Computed values

With DFT (PBE), we obtain for a neutral copper vacancy (V_Cu) (site 1 of 2) in kesterite CZTSe [I4̄] (32-atom supercell, referenced to the pure elements) an E_form of 0.50 eV.
With r2SCAN meta-GGA, we obtain for ilmenite CoMnO₃ a magnetic moment per atom of 0.00 μB/atom. Experimentally, it has a saturation moment per atom of 0.144 μB (ilmenite, extrapolated to 0 K and infinite field).